Computed values

cubic Y₄IrIn [F4̄3m, no. 216] by r²SCAN -> elongation of the equilibrium shape 1, flatness of the equilibrium shape 1, share of the equilibrium shape on its main form of face 35 %, mean surface energy of the equilibrium shape 1.154 J/m², formation energy of a 5 nm particle -0.416 eV per atom, sphericity of the equilibrium shape 0.97
amorphous Ti80Si15Ba5 oxide by r²SCAN (remark: a learned potential made the glass) -> static dielectric constant 22.034
monoclinic tantala [C2/m, no. 12], +2.4% uniaxial deformation along [001] by HSE06 -> computed band gap 4.75 eV; vs lab value: unstrained Ta2O5 (phase not stated): band gap = 4.0 eV (approximate)
hexagonal Hf₂GaN [P6₃/mmc, no. 194] by r²SCAN (remark: metallic, and in good metals electrons carry most of the heat) -> electronic thermal conductivity by Wiedemann Franz at 300 K 33 W/(m K), bulk over shear modulus 1.54, longitudinal sound speed 5.19 km/s, transverse sound speed 3.06 km/s, mean sound speed 3.40 km/s, Debye temperature 407 K, minimum lattice thermal conductivity 1.0 W/(m K)